With r2SCAN with HSE06 band edges, we obtain for Si<sub>Ga</sub> in ordered Ga<sub>0.25</sub>Al<sub>0.75</sub>N in Cm (under the most favorable growth conditions for the defect) a formation energy with Fermi level at valence band top (charge +1) of -2.76 eV and a formation energy with Fermi level at valence band top (charge 0) of 2.07 eV.
With r2SCAN with HSE06 band edges, we obtain for S<sub>Cl</sub> in ErBi<sub>2</sub>O<sub>4</sub>Cl in P4/mmm (under the most favorable growth conditions for the defect) (remark: further charges may be stable) a formation energy with Fermi level at valence band top (charge +1) of 1.40 eV, a formation energy with Fermi level at valence band top (charge 0) of 0.97 eV and a formation energy with Fermi level at valence band top (charge -1) of 2.03 eV.